DFT results

According to r2SCAN, Er2Ni12As7 (P-6) (remark: 4f moments left out) has a total magnetic moment per formula unit of 0.00 μB.

At the r2SCAN level, K₂CdSn (Cmcm) shows a total magnetic moment per formula unit of 0.00 μB.

According to r²SCAN+U, Ag3NiBr2F6 (C2/m) has a total magnetic moment per formula unit of 0.00 μB.

At the r²SCAN+U level, NiPa₂O₆ (Pnnm) shows a total magnetic moment per formula unit of 0.00 μB.

At the r2SCAN level, V4Fe4Zn3Cu (I4mm) (remark: doubtful; another spin order may be lower) shows a total magnetic moment per formula unit of 4.55 μB.

At the HISS level, SrRuPb2O6 (R-3) (remark: another spin order may be lower) shows a total magnetic moment per formula unit of 2.0 μB.

According to r2SCAN, LiBaPbSn (Cmcm) has a total magnetic moment per formula unit of 0.00 μB.

According to r2SCAN, Th₂Zn₂Te (R3̄m) has a total magnetic moment per formula unit of 0.00 μB.

At the r²SCAN0 level, Cr₃MnO₈ (Cm) (remark: another spin order may be lower) shows a total magnetic moment per formula unit of 9.0 μB.

According to r²SCAN+rVV10, BaIn3Sn2 (C2/m) has a total magnetic moment per formula unit of 0.00 μB.

At the PBE+rVV10L level, SrCaMn₂O₆ (P4/mmm) (remark: not the ground state) shows a total magnetic moment per formula unit of 5.99 μB.

According to r2SCAN, V₅Ga₃O (P6₃/mcm) has a total magnetic moment per formula unit of 0.00 μB.

According to HSE06, Fe₃Pd₄Si (I4/mmm) (remark: not the ground state) has a total magnetic moment per formula unit of 0.00 μB.

At the r2SCAN level, MnS₂ (P3̄m1) (remark: other calculations of this phase find no net moment) shows a total magnetic moment per formula unit of 3.00 μB.

According to HSE06, TaRhCoZn (F4̄3m) (remark: other calculations of this phase find no net moment) has a total magnetic moment per formula unit of 1.0 μB.

At the r2SCAN level, Zn₂PbN (P6₃/mmc) shows a total magnetic moment per formula unit of 0.00 μB.

At the r²SCANh level, Ag₁₆Al₁₅SbSe₂₄S₈ (P1) shows a total magnetic moment per formula unit of 0.00 μB.

According to PBEsol, Sc₂Zr₃N₄ (P3̄m1) (remark: the magnetic order is undecided) has a total magnetic moment per formula unit of 0.35 μB.

At the PBE level, Ta3PdSe (P4/nmm) shows a total magnetic moment per formula unit of 0.00 μB.

At the LDA level, Ni₃Pd (Pmm2) shows a total magnetic moment per formula unit of 2.17 μB.

At the r2SCAN level, YZn₅ (P6/mmm) shows a total magnetic moment per formula unit of 0.00 μB.

According to r²SCAN+rVV10, CuBC₄N₄ (P4̄3m) has a total magnetic moment per formula unit of 0.00 μB.

At the PBE level, CrSBr (I41md) shows a total magnetic moment per formula unit of 3.0 μB.

According to r2SCAN, YGe2 (Cmcm) has a total magnetic moment per formula unit of 0.00 μB.